DFT results

Task: estimate the PBEsol+DMFT result for AlCr4Mo in F-43m.
Answer: electronic heat capacity coefficient 10.656 mJ/(mol K²)

Task: estimate the PBEsol+DMFT at 600 K with a fixed double counting result for FeNb4P in P4/mcc (double counting: fixed, bands: pbesol, kelvin: 600).
Answer: spectral weight on magnetic ions normalised to the total at the poorer edge of the DMFT energy gap, assigned 0 if there is no gap or a broad band sets it 0.00 % and electronic heat capacity coefficient by DMFT 17.4 mJ/(mol K²)

Q: What does r²SCAN give for BeIrAcN in P4/nmm?
A: The energy above the ground-state hull is 0.0 meV/atom, the energy of cohesion is 5.82 eV atom⁻¹, the N(E_F) is 0.27 per eV per atom, the band value of the electronic specific heat coefficient is 2.52 mJ/(mol K²), the crystal density is 11.53 g/cm³ and the formation energy with SOC is -1.008 eV atom⁻¹.

Task: estimate the PBEsol+DMFT result for CuPdAsO in P4/nmm.
Answer: electronic heat capacity coefficient 10.872 mJ/(mol K²)

Q: What does PBEsol+DMFT give for Fe3CrZr2 in R-3m (remark: not the ground state)?
A: The electronic heat capacity coefficient is 66.72 mJ/(mol K²).

Q: What does r²SCAN+rVV10 give for Zr3SbS8 in R-3m?
A: The energy above the ground-state hull is 57 meV/atom, the energy of cohesion is 5.15 eV atom⁻¹, the N(E_F) is 0.15 per eV per atom, the band value of the electronic specific heat coefficient is 4.3 mJ/(mol K²), the crystal density is 3.82 g/cm³ and the formation energy with SOC is -1.369 eV atom⁻¹.

Q: What does r²SCAN+U give for CoRb2F6 in Fm-3m?
A: The C_V,m at 50 K is 63.9 J/(mol K), the C_V,m at 100 K is 109.8 J/(mol K), the C_V,m at 200 K is 162.9 J/(mol K), the C_V,m at 298 K is 189.0 J/(mol K), the C_V,m at 600 K is 213.3 J/(mol K) and the C_V,m at 1000 K is 220.5 J/(mol K).

Experiment gives Sr2RuO4 (I4/mmm) a Sommerfeld coefficient of 38.99 mJ/(mol K²) (K2NiF4-type, specific heat).
Q: What does PBEsol+DMFT give for layered perovskite Sr2RuO4 in I4/mmm?
A: The electronic heat capacity coefficient is 18.676 mJ/(mol K²).

Task: estimate the PBEsol+DMFT result for Ga3Ni2Ru in P4/mmm.
Answer: electronic heat capacity coefficient 5.628 mJ/(mol K²)

Task: estimate the r²SCAN result for ZnRhNi14 in Amm2.
Answer: energy above the ground-state hull 50 meV/atom, energy of cohesion 4.51 eV atom⁻¹, N(E_F) 1.13 per eV per atom, band value of the electronic specific heat coefficient 42.7 mJ/(mol K²) and crystal density 9.41 g/cm³

Task: estimate the PBEsol+DMFT result for Ga2Au2Ni3 in C2/m (on the lattice of Pd3Au2Ga2).
Answer: electronic heat capacity coefficient 13.783 mJ/(mol K²)

Q: What does r²SCAN give for Cu2WO5 in C2/m?
A: The vibrational entropy S_vib at T = 50 K is 20.8 J/(mol K), the vibrational entropy S_vib at T = 100 K is 59.2 J/(mol K), the vibrational entropy S_vib at T = 200 K is 130.4 J/(mol K), the vibrational entropy S_vib at T = 298 K is 186.4 J/(mol K), the vibrational entropy S_vib at T = 600 K is 305.6 J/(mol K) and the vibrational entropy S_vib at T = 1000 K is 402.4 J/(mol K).